Within r2SCAN+rVV10, cubic NaCl (110)/tetragonal AgYTe2 (100) is found to have an interfacial work of separation of 0.464 J/m2, a shortest nearest-neighbor distance across the interface of 2.61 Å and an interface dipole of -1.45 eV.
the V (110)–LiCl (110) interface was studied in r2SCAN+rVV10 (remark: this method failed a lab check: a work of adhesion's change between two substrates), where its interfacial work of separation equals 0.86 J/m2, its min(W_sep, 2γ_metal) equals 0.86 J/m2 and its contact angle θ equals 135 degrees.